First-principles data

When Si incorporated on the Zr sublattice next to Ti incorporated on the Zr sublattice (SiZr–TiZr) in monoclinic ZrO<sub>2</sub> [P2<sub>1</sub>/c] is calculated with r2SCAN (remark: some electrons of Si_Zr–Ti_Zr(-3) may be the host's own; some electrons of Si_Zr(-2) may be the host's own), the binding energy E<sub>b</sub> (positive means attraction) for (Si<sub>Zr</sub>-Ti<sub>Zr</sub>) (q = -3) from Si<sub>Zr</sub> (q = -2) + Ti<sub>Zr</sub> (q = -1) is 0.11 eV.
When Ga on Si's site next to In on Si's site in diamond cubic Si [Fd-3m] is calculated with HSE06, the binding energy E<sub>b</sub> (positive means attraction) for (Ga<sub>Si</sub>-In<sub>Si</sub>) (q = 0) from Ga<sub>Si</sub> (q = -1) + In<sub>Si</sub> (q = 0) + h⁺ is 0.98 eV, the binding energy E<sub>b</sub> (positive means attraction) for (Ga<sub>Si</sub>-In<sub>Si</sub>) (q = -1) from Ga<sub>Si</sub> (q = -1) + In<sub>Si</sub> (q = 0) is 0.33 eV and the binding energy E<sub>b</sub> (positive means attraction) for (Ga<sub>Si</sub>-In<sub>Si</sub>) (q = -2) from Ga<sub>Si</sub> (q = -1) + In<sub>Si</sub> (q = -1) is -0.63 eV.
When Ca incorporated on the Al sublattice next to Ga incorporated on the Al sublattice (CaAl–GaAl) in α-Al<sub>2</sub>O<sub>3</sub> is calculated with PBE0, the binding energy E<sub>b</sub> (positive means attraction) for (Ca<sub>Al</sub>-Ga<sub>Al</sub>) (q = +2) from Ca<sub>Al</sub> (q = +2) + Ga<sub>Al</sub> (q = 0) is 0.12 eV, the binding energy E<sub>b</sub> (positive means attraction) for (Ca<sub>Al</sub>-Ga<sub>Al</sub>) (q = +1) from Ca<sub>Al</sub> (q = +1) + Ga<sub>Al</sub> (q = 0) is 0.05 eV, the binding energy E<sub>b</sub> (positive means attraction) for (Ca<sub>Al</sub>-Ga<sub>Al</sub>) (q = 0) from Ca<sub>Al</sub> (q = 0) + Ga<sub>Al</sub> (q = 0) is 0.07 eV and the binding energy E<sub>b</sub> (positive means attraction) for (Ca<sub>Al</sub>-Ga<sub>Al</sub>) (q = -1) from Ca<sub>Al</sub> (q = -1) + Ga<sub>Al</sub> (q = 0) is 0.02 eV.
When Al incorporated on the Sn sublattice next to Sb incorporated on the Sn sublattice (AlSn–SbSn) in rutile SnO<sub>2</sub> [P4<sub>2</sub>/mnm] is calculated with HSE06, the binding energy E<sub>b</sub> (positive means attraction) for Fermi level at the valence band maximum is -0.16 eV, the binding energy E<sub>b</sub> (positive means attraction) for Fermi level in the middle of the gap is 0.42 eV, the binding energy E<sub>b</sub> (positive means attraction) for Fermi level at the conduction band minimum is 0.42 eV and the binding energy E<sub>b</sub> (positive means attraction) for neutral pair from neutral constituents is 2.51 eV.
We ran r2SCAN on Mg incorporated on the Si sublattice next to Mg incorporated on the Si sublattice (MgSi–MgSi) in alpha-quartz SiO<sub>2</sub> [P3<sub>2</sub>21] (remark: Mg_Si–Mg_Si can rearrange into a lower defect) and found that its binding energy E<sub>b</sub> (positive means attraction) for (Mg<sub>Si</sub>-Mg<sub>Si</sub>) (q = -2) from Mg<sub>Si</sub> (q = -1) + Mg<sub>Si</sub> (q = -1) is 0.38 eV.
When Mg incorporated on the Hf sublattice next to an interstitial H atom (Mg<sub>Hf</sub>–H<sub>i</sub>) in HfZrO<sub>4</sub> [Pc] (ordered arrangement of the alloy atoms) is calculated with HSE06 (remark: the host may rearrange around Mg_Hf–H_i(+2); a lower state of Mg_Hf–H_i(+2) may be missing; the host may rearrange around Mg_Hf(+1); a lower state of Mg_Hf(+1) may be missing), the binding energy E<sub>b</sub> (positive means attraction) for Fermi level at the host's own trapped hole's level is 0.60 eV.
We ran r2SCAN on Al incorporated on the Ga sublattice next to Be incorporated on the Ga sublattice (AlGa–BeGa) in GaN and found that its binding energy E<sub>b</sub> (positive means attraction) for (Al<sub>Ga</sub>-Be<sub>Ga</sub>) (q = 0) from Al<sub>Ga</sub> (q = 0) + Be<sub>Ga</sub> (q = 0) is 0.02 eV and its binding energy E<sub>b</sub> (positive means attraction) for (Al<sub>Ga</sub>-Be<sub>Ga</sub>) (q = -1) from Al<sub>Ga</sub> (q = 0) + Be<sub>Ga</sub> (q = -1) is -0.02 eV.
When Si incorporated on the Hf sublattice next to a missing Hf atom (SiHf–VHf) in monoclinic HfO<sub>2</sub> [P2<sub>1</sub>/c] is calculated with r2SCAN (remark: Si_Hf–v_Hf can rearrange into a lower defect), the binding energy E<sub>b</sub> (positive means attraction) for (Si<sub>Hf</sub>-v<sub>Hf</sub>) (q = -3) from Si<sub>Hf</sub> (q = 0) + v<sub>Hf</sub> (q = -3) is 2.16 eV.
We ran HSE06 on Mo incorporated on the W sublattice next to a missing Se atom (MoW–VSe) in 2H-WSe<sub>2</sub> [P6<sub>3</sub>/mmc] and found that its binding energy E<sub>b</sub> (positive means attraction) for Fermi level at the valence band maximum is -0.03 eV, its binding energy E<sub>b</sub> (positive means attraction) for Fermi level in the middle of the gap is -0.03 eV, its binding energy E<sub>b</sub> (positive means attraction) for Fermi level at the conduction band minimum is 0.20 eV and its binding energy E<sub>b</sub> (positive means attraction) for neutral pair from neutral constituents is -0.03 eV.
When a missing N atom next to an interstitial H atom (v<sub>N</sub>–H<sub>i</sub>) in sinoite (Si<sub>2</sub>N<sub>2</sub>O) is calculated with HSE06 (remark: v_N–H_i(0) can rearrange into a lower defect; v_N–H_i can rearrange into a lower defect; v_N can rearrange into a lower defect), the binding energy E<sub>b</sub> (positive means attraction) for (v<sub>N</sub>-H<sub>i</sub>) (q = 0) from v<sub>N</sub> (q = -1) + H<sub>i</sub> (q = +1) is 2.85 eV.
When Si incorporated on the Al sublattice next to a missing O atom (SiAl–VO) in rhombohedral perovskite LaAlO<sub>3</sub> is calculated with HSE06, the binding energy E<sub>b</sub> (positive means attraction) for neutral pair from neutral constituents is 0.16 eV.
When antisite Ga on the Zn sublattice next to Si incorporated on the Ga sublattice (GaZn–SiGa) in InGaZnO<sub>4</sub> [P2/m] (ordered arrangement of the alloy atoms) is calculated with PBE0, the binding energy E<sub>b</sub> (positive means attraction) for (Ga<sub>Zn</sub>-Si<sub>Ga</sub>) (q = +2) from Ga<sub>Zn</sub> (q = +1) + Si<sub>Ga</sub> (q = +1) is -0.27 eV.
We ran r2SCAN on Be incorporated on the Ga sublattice next to S incorporated on the As sublattice (BeGa–SAs) in CuAu-I ordered InGaAs<sub>2</sub> (ordered arrangement of the alloy atoms) and found that its binding energy E<sub>b</sub> (positive means attraction) for (Be<sub>Ga</sub>-S<sub>As</sub>) (q = 0) from Be<sub>Ga</sub> (q = -1) + S<sub>As</sub> (q = +1) is 0.40 eV.
We ran HSE06 on Y incorporated on the Al sublattice next to a native N interstitial (Y<sub>Al</sub>–N<sub>i</sub>) in AlN and found that its binding energy E<sub>b</sub> (positive means attraction) for Fermi level at the valence band maximum is 0.20 eV, its binding energy E<sub>b</sub> (positive means attraction) for Fermi level in the middle of the gap is 0.55 eV, its binding energy E<sub>b</sub> (positive means attraction) for Fermi level at the conduction band minimum is 0.92 eV and its binding energy E<sub>b</sub> (positive means attraction) for neutral pair from neutral constituents is 0.45 eV.
When B on Si's site next to N on O's site in HfSiO4 [I41/amd] is calculated with PBE0 (remark: B_Si–N_O(+4) has rearranged away from the named sites), the binding energy E<sub>b</sub> (positive means attraction) for (B<sub>Si</sub>-N<sub>O</sub>) (q = +4) from B<sub>Si</sub> (q = 0) + N<sub>O</sub> (q = +4) is 4.49 eV.
We ran HSE06 on La on Zr's site next to N on O's site in ZrSiO4 [I41/amd] (remark: La_Zr–N_O(+3) may not be converged; the host may rearrange around La_Zr–N_O(+3); the host may rearrange around N_O(+4)) and found that its binding energy E<sub>b</sub> (positive means attraction) for (La<sub>Zr</sub>-N<sub>O</sub>) (q = +3) from La<sub>Zr</sub> (q = -1) + N<sub>O</sub> (q = +4) is 1.24 eV.
When N incorporated on the O sublattice next to Zr incorporated on the La sublattice (NO–ZrLa) in hexagonal La<sub>2</sub>O<sub>3</sub> is calculated with PBE0 (remark: the host may rearrange around N_O–Zr_La(+6); N_O–Zr_La(+6) may not be converged; the host may rearrange around N_O(+5); N_O(+5) may not be converged), the binding energy E<sub>b</sub> (positive means attraction) for (N<sub>O</sub>-Zr<sub>La</sub>) (q = +6) from N<sub>O</sub> (q = +5) + Zr<sub>La</sub> (q = +1) is 0.49 eV.
We ran HSE06 on a missing Ge atom next to an interstitial F atom (v<sub>Ge</sub>–F<sub>i</sub>) in zinc-blende SiGe (ordered arrangement of the alloy atoms) (remark: v_Ge–F_i can rearrange into a lower defect; v_Ge(-1) can rearrange into a lower defect; F_i can rearrange into a lower defect) and found that its binding energy E<sub>b</sub> (positive means attraction) for Fermi level in the middle of the gap is 2.84 eV.
We ran HSE06 on N incorporated on the O sublattice next to a missing Mg atom (NO–VMg) in MgO (remark: N_O–v_Mg(+5) may not be converged; N_O–v_Mg can rearrange into a lower defect; N_O(+4) may not be converged) and found that its binding energy E<sub>b</sub> (positive means attraction) for (N<sub>O</sub>-v<sub>Mg</sub>) (q = +5) from N<sub>O</sub> (q = +4) + v<sub>Mg</sub> (q = +1) is 5.36 eV.
We ran HSE06 on F on O's site next to N on O's site in wurtzite ZnO [P63mc] (remark: F_O–N_O(+5) has rearranged away from the named sites; F_O–N_O(+5) may not be converged; the host may rearrange around N_O(+3)) and found that its binding energy E<sub>b</sub> (positive means attraction) for (F<sub>O</sub>-N<sub>O</sub>) (q = +5) from F<sub>O</sub> (q = +1) + N<sub>O</sub> (q = +3) + h⁺ is -1.31 eV.
When B incorporated on the Si sublattice next to Hf incorporated on the Si sublattice (BSi–HfSi) in beta-Si<sub>3</sub>N<sub>4</sub> is calculated with PBE0 (remark: some electrons of B_Si–Hf_Si(-2) may be the host's own), the binding energy E<sub>b</sub> (positive means attraction) for (B<sub>Si</sub>-Hf<sub>Si</sub>) (q = -2) from B<sub>Si</sub> (q = -1) + Hf<sub>Si</sub> (q = -1) is -0.05 eV.
We ran HSE06 on Zn on Ga's site next to interstitial Ga in beta-Ga2O3 [C2/m] and found that its binding energy E<sub>b</sub> (positive means attraction) for (Zn<sub>Ga</sub>-Ga<sub>i</sub>) (q = +2) from Zn<sub>Ga</sub> (q = -1) + Ga<sub>i</sub> (q = +3) is 2.23 eV.
We ran r2SCAN on F incorporated on the O sublattice next to a missing Ge atom (FO–VGe) in alpha-quartz GeO<sub>2</sub> (remark: F_O–v_Ge(-3) may not be converged; F_O–v_Ge can rearrange into a lower defect; v_Ge can rearrange into a lower defect) and found that its binding energy E<sub>b</sub> (positive means attraction) for (F<sub>O</sub>-v<sub>Ge</sub>) (q = -3) from F<sub>O</sub> (q = -1) + v<sub>Ge</sub> (q = -2) is 3.83 eV.
When Ga on Cd's site next to a vacancy of Cd in zinc-blende CdTe [F-43m] is calculated with HSE06, the binding energy E<sub>b</sub> (positive means attraction) for (Ga<sub>Cd</sub>-v<sub>Cd</sub>) (q = +1) from Ga<sub>Cd</sub> (q = +1) + v<sub>Cd</sub> (q = 0) is 0.23 eV and the binding energy E<sub>b</sub> (positive means attraction) for (Ga<sub>Cd</sub>-v<sub>Cd</sub>) (q = -1) from Ga<sub>Cd</sub> (q = +1) + v<sub>Cd</sub> (q = -2) is 0.66 eV.